When Sr3Rh4Si4 in I-43m is calculated with r2SCAN, the Sr 4d projected DOS at the Fermi level (states/eV per Sr atom) is 0.31, the Rh 4d projected DOS at the Fermi level (states/eV per Rh atom) is 0.35 and the Si 3p projected DOS at the Fermi level (states/eV per Si atom) is 0.32. When Hf4Ti2Al3C3 in C2/c is calculated with r2SCAN, the Hf 5d projected DOS at the Fermi level (states/eV per Hf atom) is 0.44, the Ti 3d projected DOS at the Fermi level (states/eV per Ti atom) is 0.61, the Al 3p projected DOS at the Fermi level (states/eV per Al atom) is 0.14 and the C 2p projected DOS at the Fermi level (states/eV per C atom) is 0.034. When CaNi2Al10 in Cmcm is calculated with r2SCAN, the Ca 3d projected DOS at the Fermi level (states/eV per Ca atom) is 0.33, the Ni 3d projected DOS at the Fermi level (states/eV per Ni atom) is 0.43 and the Al 3p projected DOS at the Fermi level (states/eV per Al atom) is 0.22. We ran r2SCAN on Sc3IrGa3Si2 in P-62m and found that its Sc 3d projected DOS at the Fermi level (states/eV per Sc atom) is 0.45, its Ir 5d projected DOS at the Fermi level (states/eV per Ir atom) is 0.17, its Ga 4s projected DOS at the Fermi level (states/eV per Ga atom) is 0.011, its Ga 4p projected DOS at the Fermi level (states/eV per Ga atom) is 0.11 and its Si 3p projected DOS at the Fermi level (states/eV per Si atom) is 0.060. When Pd6Au5Te in Immm is calculated with r2SCAN, the Pd 4d projected DOS at the Fermi level (states/eV per Pd atom) is 0.30, the Au 5d projected DOS at the Fermi level (states/eV per Au atom) is 0.094, the Te 5s projected DOS at the Fermi level (states/eV per Te atom) is 0.084 and the Te 5p projected DOS at the Fermi level (states/eV per Te atom) is 0.56. When Pd3CuTe in P21/m is calculated with r2SCAN, the Pd 4d projected DOS at the Fermi level (states/eV per Pd atom) is 0.33, the Cu 3d projected DOS at the Fermi level (states/eV per Cu atom) is 0.15, the Te 5s projected DOS at the Fermi level (states/eV per Te atom) is 0.077 and the Te 5p projected DOS at the Fermi level (states/eV per Te atom) is 0.55. When TaVRuGa in F-43m is calculated with r2SCAN, the Ta 5d projected DOS at the Fermi level (states/eV per Ta atom) is 0.15, the V 3d projected DOS at the Fermi level (states/eV per V atom) is 0.16, the Ru 4d projected DOS at the Fermi level (states/eV per Ru atom) is 0.051, the Ga 4s projected DOS at the Fermi level (states/eV per Ga atom) is 0.010 and the Ga 4p projected DOS at the Fermi level (states/eV per Ga atom) is 0.021. When Ca5Ge3O in I4/mcm is calculated with r2SCAN, the Ca 3d projected DOS at the Fermi level (states/eV per Ca atom) is 0.053, the Ge 4s projected DOS at the Fermi level (states/eV per Ge atom) is 0.001, the Ge 4p projected DOS at the Fermi level (states/eV per Ge atom) is 0.20 and the O 2p projected DOS at the Fermi level (states/eV per O atom) is 0.006. When FeCo14Ni in Amm2 is calculated with r2SCAN, the Fe 3d projected DOS at the Fermi level (states/eV per Fe atom) is 0.29, the Co 3d projected DOS at the Fermi level (states/eV per Co atom) is 0.51 and the Ni 3d projected DOS at the Fermi level (states/eV per Ni atom) is 0.38. We ran r2SCAN on ScMg2Pd9 in P4/mmm and found that its Sc 3d projected DOS at the Fermi level (states/eV per Sc atom) is 0.64 and its Pd 4d projected DOS at the Fermi level (states/eV per Pd atom) is 0.92. We ran r2SCAN on Cu4AuGa2 in Immm and found that its Cu 3d projected DOS at the Fermi level (states/eV per Cu atom) is 0.11, its Au 5d projected DOS at the Fermi level (states/eV per Au atom) is 0.091, its Ga 4s projected DOS at the Fermi level (states/eV per Ga atom) is 0.094 and its Ga 4p projected DOS at the Fermi level (states/eV per Ga atom) is 0.40. We ran r2SCAN on Y3Ga4 in Cmcm and found that its Y 4d projected DOS at the Fermi level (states/eV per Y atom) is 0.73, its Ga 4s projected DOS at the Fermi level (states/eV per Ga atom) is 0.022 and its Ga 4p projected DOS at the Fermi level (states/eV per Ga atom) is 0.26. When Co2Ni4Cu in R-3m is calculated with r2SCAN, the Co 3d projected DOS at the Fermi level (states/eV per Co atom) is 1.01, the Ni 3d projected DOS at the Fermi level (states/eV per Ni atom) is 0.85 and the Cu 3d projected DOS at the Fermi level (states/eV per Cu atom) is 0.14. When NiAuZn3 in P21/m is calculated with r2SCAN, the Ni 3d projected DOS at the Fermi level (states/eV per Ni atom) is 0.43, the Au 5d projected DOS at the Fermi level (states/eV per Au atom) is 0.059 and the Zn 3d projected DOS at the Fermi level (states/eV per Zn atom) is 0.007. When Ti2Cu4Zn in Immm is calculated with r2SCAN, the Ti 3d projected DOS at the Fermi level (states/eV per Ti atom) is 1.19, the Cu 3d projected DOS at the Fermi level (states/eV per Cu atom) is 0.11 and the Zn 3d projected DOS at the Fermi level (states/eV per Zn atom) is 0.016. When PaTe2Cl2 in C2/m is calculated with r2SCAN+rVV10, the Pa 6d projected DOS at the Fermi level (states/eV per Pa atom) is 0.075, the Pa 5f projected DOS at the Fermi level (states/eV per Pa atom) is 1.52, the Te 5s projected DOS at the Fermi level (states/eV per Te atom) is 0.014, the Te 5p projected DOS at the Fermi level (states/eV per Te atom) is 0.17 and the Cl 3p projected DOS at the Fermi level (states/eV per Cl atom) is 0.027. We ran r2SCAN on PaCuGeO in P4/nmm and found that its Pa 6d projected DOS at the Fermi level (states/eV per Pa atom) is 0.078, its Pa 5f projected DOS at the Fermi level (states/eV per Pa atom) is 0.66, its Cu 3d projected DOS at the Fermi level (states/eV per Cu atom) is 0.041, its Ge 4s projected DOS at the Fermi level (states/eV per Ge atom) is 0.002, its Ge 4p projected DOS at the Fermi level (states/eV per Ge atom) is 0.072 and its O 2p projected DOS at the Fermi level (states/eV per O atom) is 0.005. When Fe2NiPt4Cu in P4mm is calculated with r2SCAN, the Fe 3d projected DOS at the Fermi level (states/eV per Fe atom) is 0.75, the Ni 3d projected DOS at the Fermi level (states/eV per Ni atom) is 1.15, the Pt 5d projected DOS at the Fermi level (states/eV per Pt atom) is 0.36 and the Cu 3d projected DOS at the Fermi level (states/eV per Cu atom) is 0.21. When Hf3GeN2 in P63/mmc is calculated with r2SCAN, the Hf 5d projected DOS at the Fermi level (states/eV per Hf atom) is 0.39, the Ge 4s projected DOS at the Fermi level (states/eV per Ge atom) is 0.043, the Ge 4p projected DOS at the Fermi level (states/eV per Ge atom) is 0.21 and the N 2p projected DOS at the Fermi level (states/eV per N atom) is 0.079. When VFePdPt in I-4m2 is calculated with r2SCAN, the V 3d projected DOS at the Fermi level (states/eV per V atom) is 0.94, the Fe 3d projected DOS at the Fermi level (states/eV per Fe atom) is 0.59, the Pd 4d projected DOS at the Fermi level (states/eV per Pd atom) is 0.26 and the Pt 5d projected DOS at the Fermi level (states/eV per Pt atom) is 0.38. When RbFePuS3 in P21/m is calculated with r2SCAN+rVV10, the Fe 3d projected DOS at the Fermi level (states/eV per Fe atom) is 0.46, the Pu 6d projected DOS at the Fermi level (states/eV per Pu atom) is 0.040, the Pu 5f projected DOS at the Fermi level (states/eV per Pu atom) is 0.095 and the S 3p projected DOS at the Fermi level (states/eV per S atom) is 0.022. We ran r2SCAN on Ni3Ir in Pm-3m and found that its Ni 3d projected DOS at the Fermi level (states/eV per Ni atom) is 1.28 and its Ir 5d projected DOS at the Fermi level (states/eV per Ir atom) is 1.25. When SrPd4SnP2 in P4/mmm is calculated with r2SCAN, the Sr 4d projected DOS at the Fermi level (states/eV per Sr atom) is 0.24, the Pd 4d projected DOS at the Fermi level (states/eV per Pd atom) is 0.31, the Sn 5s projected DOS at the Fermi level (states/eV per Sn atom) is 0.042, the Sn 5p projected DOS at the Fermi level (states/eV per Sn atom) is 0.64 and the P 3p projected DOS at the Fermi level (states/eV per P atom) is 0.29. We ran r2SCAN on Rb2Am3O6 in C2/m and found that its Am 6d projected DOS at the Fermi level (states/eV per Am atom) is 0.043, its Am 5f projected DOS at the Fermi level (states/eV per Am atom) is 0.90 and its O 2p projected DOS at the Fermi level (states/eV per O atom) is 0.14.